Simulation summary

[HSE06] amorphous Al2O3, Yb on Al's site, mean over sites (remark: this method missed its lab check; a learned potential made the glass; often inside a band): vertical level above valence band (charge 0 to -1) = 6.05 eV, vertical level below conduction band (charge 0 to -1) = -0.59 eV
[HSE06] amorphous Sn33.33O66.67, P_O, mean across sites (remark: this method missed its lab check; a learned potential made the glass; only 3 of 6 sites gave a value): vertical level above valence band (charge -1 to 0) = 1.44 eV, vertical level below conduction band (charge -1 to 0) = 0.85 eV
[HSE06] amorphous Te33.33O66.67, Mo_Te, mean across sites (remark: this method missed its lab check; a learned potential made the glass; only 3 of 6 sites gave a value): vertical level above valence band (charge +1 to 0) = 3.44 eV, vertical level below conduction band (charge +1 to 0) = 0.47 eV
[HSE06] amorphous Al50N50, Sc_Al, mean across sites (remark: this method missed its lab check in oxides; a learned potential made the glass; only 1 of 6 sites gave a value): vertical level above valence band (charge +1 to 0) = 1.03 eV, vertical level below conduction band (charge +1 to 0) = 2.46 eV
[HSE06] amorphous Hf33.33O66.67, Lu_Hf, mean across sites (remark: this method missed its lab check; a learned potential made the glass): vertical level above valence band (charge 0 to -1) = 2.56 eV, vertical level below conduction band (charge 0 to -1) = 3.05 eV
[HSE06] amorphous Ta28.57O71.43, Cl_i, mean across sites (remark: this method missed its lab check; a learned potential made the glass; often inside a band): vertical level above valence band (charge 0 to +1) = -0.08 eV, vertical level below conduction band (charge 0 to +1) = 4.96 eV
[HSE06] amorphous Hf18.18Si18.18O45.45N18.18, Os_Hf, mean across sites (remark: this method missed its lab check in oxides; a learned potential made the glass; often inside a band): vertical level above valence band (charge +1 to +2) = -0.01 eV, vertical level below conduction band (charge +1 to +2) = 4.40 eV
[HSE06] amorphous Y40O60, Au_Y, mean across sites (remark: this method missed its lab check; a learned potential made the glass): vertical level above valence band (charge 0 to -1) = 4.44 eV, vertical level below conduction band (charge 0 to -1) = 0.75 eV, vertical level above valence band (charge -1 to 0) = 0.75 eV, vertical level below conduction band (charge -1 to 0) = 4.45 eV, vertical level above valence band (charge -1 to -2) = 3.81 eV, vertical level below conduction band (charge -1 to -2) = 1.39 eV
[HSE06] amorphous W25O75, Co_W, mean across sites (remark: this method missed its lab check; a learned potential made the glass; only 3 of 6 sites gave a value): vertical level above valence band (charge -1 to -2) = 3.52 eV, vertical level below conduction band (charge -1 to -2) = 0.25 eV, vertical level above valence band (charge -2 to -1) = 0.63 eV, vertical level below conduction band (charge -2 to -1) = 3.26 eV
[HSE06] amorphous Si3N4, Ti on Si's site, mean over sites (remark: this method missed its lab check in oxides; a learned potential made the glass; only 1 of 6 sites gave a value): vertical level above valence band (charge -1 to -2) = 5.14 eV, vertical level below conduction band (charge -1 to -2) = -0.70 eV, vertical level above valence band (charge -2 to -1) = 0.91 eV, vertical level below conduction band (charge -2 to -1) = 3.19 eV
[HSE06] amorphous Ga40O60, Vac_O, mean across sites (remark: this method missed its lab check; a learned potential made the glass): vertical level above valence band (charge +1 to +2) = 1.68 eV, vertical level below conduction band (charge +1 to +2) = 2.07 eV, vertical level above valence band (charge +1 to 0) = 3.81 eV, vertical level below conduction band (charge +1 to 0) = -0.10 eV, vertical level above valence band (charge 0 to +1) = 0.77 eV, vertical level below conduction band (charge 0 to +1) = 2.98 eV
[HSE06] amorphous Si36.36O45.45N18.18, Ag_i, mean across sites (remark: this method missed its lab check in oxides; a learned potential made the glass; HSE06 spreads holes too much in silica): vertical level above valence band (charge +1 to 0) = 4.58 eV, vertical level below conduction band (charge +1 to 0) = 0.87 eV, vertical level above valence band (charge 0 to +1) = 2.10 eV, vertical level below conduction band (charge 0 to +1) = 3.36 eV, vertical level above valence band (charge 0 to -1) = 5.28 eV, vertical level below conduction band (charge 0 to -1) = 0.17 eV
[HSE06] amorphous HfSiO4, interstitial Fe, mean over sites (remark: this method missed its lab check; a learned potential made the glass; often inside a band): vertical level above valence band (charge +2 to +3) = -0.69 eV, vertical level below conduction band (charge +2 to +3) = 6.63 eV
[HSE06] amorphous Zr33.33O66.67, Al_Zr, mean across sites (remark: this method missed its lab check; a learned potential made the glass): vertical level above valence band (charge 0 to -1) = 2.84 eV, vertical level below conduction band (charge 0 to -1) = 2.41 eV
[HSE06] amorphous Si40N40O20, C_Si, mean across sites (remark: this method missed its lab check in oxides; a learned potential made the glass; often inside a band): vertical level above valence band (charge -1 to -2) = 5.47 eV, vertical level below conduction band (charge -1 to -2) = -0.66 eV
[HSE06] amorphous Si33.33O66.67, Te_Si, mean across sites (remark: this method missed its lab check; a learned potential made the glass; HSE06 spreads holes too much in silica; only 3 of 6 sites gave a value; often inside a band): vertical level above valence band (charge +1 to +2) = -1.24 eV, vertical level below conduction band (charge +1 to +2) = 8.75 eV
[HSE06] amorphous Al25Si12.5O62.5, C_i, mean across sites (remark: this method missed its lab check; a learned potential made the glass; HSE06 spreads holes too much in silica): vertical level above valence band (charge 0 to +1) = 0.58 eV, vertical level below conduction band (charge 0 to +1) = 5.16 eV, vertical level above valence band (charge -1 to 0) = 2.04 eV, vertical level below conduction band (charge -1 to 0) = 3.70 eV, vertical level above valence band (charge -2 to -1) = 2.52 eV, vertical level below conduction band (charge -2 to -1) = 3.21 eV